Sc3Zr2 [C2/c] | r2SCAN | interband ε2 (3 eV) 13 | interband ε2 (5 eV) 5.8
NbV2Mo [P4/mmm] | r2SCAN | quadrupole coupling size (V) 0.615 MHz | highest NQR line (V) 0.132 MHz | field gradient Vzz (Mo) 0.20 ×10²¹ V/m² | field gradient's asymmetry (Mo) 0.00 | quadrupole coupling size (Mo) 0.104 MHz | highest NQR line (Mo) 0.031 MHz